Simulation summary

Sr2NiBiO6 [I4/mmm] | DFT (r2SCAN) | conventional cell volume (20 atoms): 256.1 Å³
GaSiO3 [P-31m] | DFT (r2SCAN) | conventional cell volume (Z = 2): 114.2 Å³ | volume per atom: 11.42 Å³
PtW3S6Se2 [P3m1] | GFN1-xTB (tight binding) | conventional cell volume (Z = 1): 198.5 Å³ | volume per atom: 16.54 Å³
PtHfS4 [P1] | r2SCAN+D3(BJ) | conventional cell volume: 496.9 Å³ | number of atoms in the cell: 24
ZnCsP [P63/mmc] | DFT (r2SCAN) | conventional cell volume: 169.4 Å³ | number of formula units Z: 2
MgGe4V2O12 [P1] | r2SCAN+U | conventional cell volume (Z = 1): 228.4 Å³ | volume per atom: 12.02 Å³
yttrium orthoaluminate [R3] | MACE-MPA-0 (machine-learned potential) | conventional cell volume (hexagonal axes): 355.3 Å³ | number of formula units Z: 6
WMo3Zr6 [Amm2] | DFT (r2SCAN) | conventional cell volume: 394.4 Å³ | number of formula units Z: 2 | volume per atom: 19.72 Å³
Zn2BeCdS4 [P3m1] | DFT (r2SCAN) | conventional cell volume (Z = 1): 156.9 Å³
MoP [P-6m2] | DFT-LDA | conventional cell volume: 27.99 Å³ | number of formula units Z: 1
Ni3Hf [P63/mmc] | PET-OMat-S (machine-learned potential) | conventional cell volume: 205.2 Å³ | number of formula units Z: 4 | volume per atom: 12.83 Å³
SnTi2Ba3O9 [Cmmm] | CHGNet 0.3.0+D3(BJ) (machine-learned potential) | conventional cell volume: 401.9 Å³ | number of formula units Z: 2 | volume per atom: 13.40 Å³
B1 indium nitride | DFT (PBEsol) | conventional cell volume: 99.97 Å³ | number of atoms in the cell: 8
SnGaMn2Pa [I4mm] | DFT (r2SCAN) | conventional cell volume (Z = 2): 201.1 Å³
WMo [Amm2] | DFT (PBEsol) | conventional cell volume: 248.2 Å³ | number of formula units Z: 8
Pd12CoGd [Fm-3c] | PBE+U | conventional cell volume: 1912 Å³ | number of formula units Z: 8 | volume per atom: 17.07 Å³
RuGe2 [C2/m] | DFT (r2SCAN) | conventional cell volume: 186.9 Å³ | number of formula units Z: 4
TiZr5Te2 [C2] | DFT (r2SCAN) | conventional cell volume (32 atoms): 712.6 Å³
palladium | DFT (PBEsol) | conventional cell volume: 58.25 Å³ | number of atoms in the cell: 4
SnTlAs2 [P3m1] | DFT (r2SCAN) | conventional cell volume: 113.2 Å³ | number of formula units Z: 1
AuRb4I3 [Cmmm] | r2SCAN+rVV10 | conventional cell volume: 747.4 Å³ | number of atoms in the cell: 16
Ti2CN [R-3m] | DFT (PBEsol) | conventional cell volume (hexagonal axes): 115.2 Å³ | number of formula units Z: 3
ZnLiGe [P63mc] | DFT-LDA | conventional cell volume: 91.13 Å³ | number of formula units Z: 2 | volume per atom: 15.19 Å³
Y4GaN2S [P-6m2] | DFT (r2SCAN) | conventional cell volume (8 atoms): 150.8 Å³
Fe4NiCo3 [Im-3m] | DFT (r2SCAN) | conventional cell volume (16 atoms): 182.9 Å³ | volume per atom: 11.43 Å³
AlCoNiO4 [Imma] | r2SCAN+U | conventional cell volume: 261.8 Å³ | number of atoms in the cell: 28
TaBiCa2O6 [I4/m] | MACE-MPA-0 (machine-learned potential) | conventional cell volume (20 atoms): 291.2 Å³
In2ScLu [P4/mmm] | r2SCAN+SOC | conventional cell volume (4 atoms): 93.48 Å³
WCoN2 [P63mc] | DFT (PBEsol) (remark: not the ground state) | conventional cell volume: 80.19 Å³ | number of formula units Z: 2
Ag7Sb [P4/mmm] | r2SCAN+rVV10 | conventional cell volume: 143.4 Å³ | number of atoms in the cell: 8
xenotime erbium phosphate | HSEsol | conventional cell volume: 273.1 Å³ | number of atoms in the cell: 24
AlNbO4 [P-4m2] | DFT (PBE) | conventional cell volume (6 atoms): 60.65 Å³ | volume per atom: 10.11 Å³